First-principles data

a hydrogen-like model (on r²SCAN+rVV10's band mass) predicts that Li on Mg's site in MgSnAsP (space group I212121) (remark: a hydrogen-like estimate) has a defect's deepest level, from the nearer band edge of 0.04 eV and a dopant acceptor level above the valence-band top of 0.04 eV.